First-principles data

formula & symmetry & theory & remark & largest imaginary phonon frequency [cm⁻¹] & ω_max [cm⁻¹] & highest Γ-point LO phonon wavenumber [cm⁻¹] \\
\hline
CaAgGe2O6 & C2/c & r²SCAN & has imaginary modes & -46 & 868 & 868 \\